Compound, Symmetry, System, Functional, Electron work function [eV]
LaAg8Al4, I4/mmm, "(100) surface, outermost layer half a plane of Ag, subsurface Ag and 4 Al", DFT-r2SCAN, 4.52
Y4As2TeSe, P2/m, "(10-1) surface, outermost layer Y2AsTe, subsurface Y", r2SCAN+rVV10, 3.18
Ni6Zn2Ge, -, "(10-10) film, about 12 Å thick (on the ordered crystal's own axes), with Au for the outermost Ni", AM05, 5.01
Y2AlSi2, Immm, "(001) surface, ending in Y over AlSi2", DFT-r2SCAN, 2.50
Pr3Mn4Sn4, Immm, "(011) surface, ending in Pr over Mn and Sn", DFT-r2SCAN, 3.20
Eu8In3, P-1, "(001) surface, outermost layer 3 Eu, subsurface In", DFT-r2SCAN, 2.47
BiPd2O4, P-1, "(001) surface, outermost layer Pd, subsurface BiO", DFT-r2SCAN, 3.65
SrMg2Rh2, P4/mbm, "(100) surface, 7.8 Å slab", DFT-PBEsol, 3.84
Pt4Si, P4/nmm, (113) surface, DFT-r2SCAN, 5.49
Dy2AsSe, Pmmn, (102) surface, r2SCAN+rVV10, 2.89
Mn2CuAl3, Cmmm, (131) surface, DFT-r2SCAN, 4.53
TiVP, Pnma, (101) surface, DFT-r2SCAN, 3.84
SrPtAuAl5, Imm2, "(011) surface, outermost layer half a plane of Sr, subsurface Al and Pt", DFT-r2SCAN, 2.87
Pt4AlSi3, Pm, "(001) surface, outermost layer Si, subsurface Pt", DFT-r2SCAN, 4.64
PtV2Te6, C2/m, "2D form, 1 layer thick", r2SCAN+D3(BJ)-ATM, 5.07
YCu3Ga2, P63/mmc, "(10-10) surface, 10.6 Å film", DFT (LDA), 4.33
SrPdSnGe2, I4mm, "(101) surface, outermost layer half a plane of Sr, subsurface Ge", DFT-r2SCAN, 3.06
W4MoO12, C2/m, (001) surface, DFT-r2SCAN, 4.19
NbPt3Al2, P4/mmm, "(101) surface, 10.9 Å slab", DFT-r2SCAN, 4.49
Hf3NbC4, R-3m, "(01-18) surface, outermost layer Hf3NbC4, subsurface Hf3NbC4", DFT-r2SCAN, 3.72
NiPt8, I4/mmm, "(100) surface, outermost layer NiPt2, subsurface 3 Pt", DFT-r2SCAN, 4.97
TiV3, P4/nmm, "(100) surface, 6.0 Å slab", DFT-r2SCAN, 3.59
Nb3Ru, Fm-3m, (111) surface, DFT-r2SCAN, 3.56
Ba3CaMg, Cmcm, "(001) surface, 9.3 Å slab", r2SCAN+SOC, 2.49
SrCu4SbP2, P4/mmm, "(001) surface, ending in half a plane of Sr over P", DFT-r2SCAN, 1.61
Ca5As3, P6_3/mcm, "(10-11) surface, outermost layer half a plane of Ca, subsurface As", r2SCAN+rVV10, 3.13
MnPd2, Pnma, "(100) surface, outermost layer MnPd, subsurface Pd", DFT-r2SCAN, 4.33
YZnGe, P6_3/mmc, (10-14) surface, DFT-r2SCAN, 3.95
NbGaAl2, I-4m2, (110) surface, DFT-r2SCAN, 4.07
CsCl-type HfRh, -, (210) surface, r2SCAN+rVV10, 3.91
Y5Ir3, P6_3/mcm, (11-22) surface, DFT-r2SCAN, 3.12
Sm2Cr2C3, C2/m, "(100) surface, outermost layer half a plane of C, subsurface Sm", DFT-r2SCAN, 3.51